Formula; Symmetry; Theory; Minimum optical phonon frequency ω_min at the Γ point (imaginary modes negative) [1/cm]
In2PAs; R3m; r²SCAN; 38.77